Task: estimate the r²SCAN result for monoclinic Ta3AgO8 (space group P2_1/c).
Answer: volume of the unit cell (Z = 4) 598.6 Å³

Q: What does GGA-PBEsol give for monoclinic Au2NiLa2 (space group C2/m)?
A: The unit cell volume (Z = 4) is 465.2 Å³.

Q: What does r²SCAN+rVV10 give for tetragonal TlRbS4 (space group P4/nbm)?
A: The unit cell volume (Z = 2) is 302.6 Å³ and the volume per atom is 25.22 Å³.

Task: estimate the r²SCAN result for PbCdS2 (space group P3m1).
Answer: unit cell volume 119.8 Å³ and number of atoms in the cell 4

Task: estimate the SevenNet-l3i5 (machine-learned potential) result for orthorhombic SrKBr3 (space group Cmcm).
Answer: volume of the conventional unit cell 740.7 Å³ and number of formula units Z 4

Task: estimate the r²SCAN result for triclinic Ga3Fe3Si2 (space group P-1).
Answer: cell volume V (16 atoms) 205.3 Å³ and volume per atom 12.83 Å³

Task: estimate the HSEsol result for orthorhombic Nb2TiB4 (space group Immm).
Answer: conventional cell volume (14 atoms) 138.8 Å³ and volume per atom 9.917 Å³

Q: What does vdW-DF-cx give for orthorhombic SnGe2Te3 (space group Immm)?
A: The unit-cell volume is 343.7 Å³, the number of formula units Z is 2 and the volume per atom is 28.64 Å³.

Q: What does GFN1-xTB (tight binding) give for SnC3Si12 (space group I-4m2)?
A: The unit cell volume is 575.2 Å³ and the number of atoms in the cell is 32.

Task: estimate the r²SCAN result for hexagonal Ca9TeSe2C9 (space group P-62m).
Answer: unit cell volume (Z = 1) 411.9 Å³

Q: What does r²SCAN give for rhombohedral Ni17ScLa (space group R3m)?
A: The unit cell volume (hexagonal axes, Z = 3) is 698.8 Å³.

Q: What does PET-OMat-S (machine-learned potential) give for orthorhombic AlInN2 (space group Pmc2_1)?
A: The cell volume V is 104.7 Å³ and the number of formula units Z is 2.

Task: estimate the GGA-PBEsol result for L12 InLa3.
Answer: cell volume V (Z = 1) 122.4 Å³ and volume per atom 30.61 Å³

Q: What does r²SCAN give for HfTiN (space group Imma)?
A: The unit cell volume is 169.1 Å³, the number of atoms in the cell is 12 and the volume per atom is 14.09 Å³.

Q: What does r²SCAN give for orthorhombic NbTa2AsSb2 (space group Amm2)?
A: The unit-cell volume is 239.2 Å³, the number of atoms in the cell is 12 and the volume per atom is 19.93 Å³.

Q: What does GGA-PBE give for tetragonal Ni9PtFe2 (space group P4/mmm)?
A: The volume of the conventional unit cell (Z = 1) is 137.7 Å³.

Q: What does GGA-PBEsol give for orthorhombic Al2Te3 (space group Imm2)?
A: The volume of the conventional unit cell (Z = 2) is 311.4 Å³ and the volume per atom is 31.14 Å³.

Q: What does MACE-MPA-0 (machine-learned potential) give for rhombohedral ZrAl2CaO6 (space group R32)?
A: The unit-cell volume (hexagonal axes) is 303.5 Å³ and the number of atoms in the cell is 30.

Q: What does GGA-PBE give for tetragonal SrKCl3 (space group P4/mbm)?
A: The conventional cell volume is 340.9 Å³ and the number of formula units Z is 2.

Task: estimate the r²SCAN result for monoclinic Sc3Se2S2 (space group C2/m).
Answer: unit-cell volume (Z = 2) 298.1 Å³

Q: What does GGA-PBEsol give for tetragonal AlZr2N3 (space group I4/mmm)?
A: The cell volume (12 atoms) is 130.6 Å³.

Q: What does MACE-MPA-0 (machine-learned potential) give for MnRh5Ag2 (space group I4/mmm) (remark: not the ground state)?
A: The cell volume V is 239.5 Å³ and the number of atoms in the cell is 16.

Q: What does r²SCAN give for tetragonal GaNi6Nb (space group P4/mmm)?
A: The unit cell volume (8 atoms) is 92.24 Å³ and the volume per atom is 11.53 Å³.

Task: estimate the r²SCAN+rVV10 result for monoclinic PbGeSe2 (space group P2_1/m).
Answer: volume of the unit cell (8 atoms) 211.7 Å³

Q: What does r²SCAN give for rhombohedral KN3 (space group R-3m)?
A: The unit-cell volume (hexagonal axes, 12 atoms) is 243.2 Å³.

Task: estimate the GGA-PBEsol result for monoclinic GaKS2 (space group C2/c).
Answer: cell volume V 422.3 Å³ and number of formula units Z 4

Task: estimate the LDA result for rhombohedral BaCN2 (space group R-3m).
Answer: volume of the unit cell (hexagonal axes, Z = 3) 231.2 Å³

Q: What does r²SCAN give for monoclinic SnInI3 (space group C2/m)?
A: The unit cell volume is 838.7 Å³ and the number of atoms in the cell is 20.

Task: estimate the MACE-MPA-0+D3(BJ) (machine-learned potential) result for monoclinic NbCl4 (space group C2/m).
Answer: unit cell volume (20 atoms) 504.5 Å³ and volume per atom 25.23 Å³

Q: What does LDA give for tetragonal ZnCuPt2 (space group P4/mmm)?
A: The unit cell volume (Z = 1) is 53.09 Å³.

Task: estimate the r²SCAN result for Mg2ScAl3O8 (space group Cm).
Answer: unit cell volume 255.1 Å³ and number of atoms in the cell 28

Q: What does GGA-PBEsol give for LuGe2TaO6 (space group P4/mmm)?
A: The cell volume is 135.7 Å³ and the number of formula units Z is 1.